Simulation summary

Within SevenNet-l3i5 (machine-learned potential), SnSi7C4Ge4 (P3m1) is found to have a unit cell volume of 258.7 Å³ and a number of formula units Z of 1.

Within HSE06, tetragonal ScCd2CuTe4 (I-42m) is found to have a unit cell volume of 527.4 Å³, a number of atoms in the cell of 16 and a volume per atom of 32.96 Å³.

hexagonal Be3Cu (P63/mmc) was studied in r2SCAN, where its unit cell volume equals 70.40 Å³, its number of formula units Z equals 2 and its volume per atom equals 8.800 Å³.

D022 Pd3Nb was studied in PBEsol, where its unit cell volume equals 120.0 Å³, its number of atoms in the cell equals 8 and its volume per atom equals 15.00 Å³.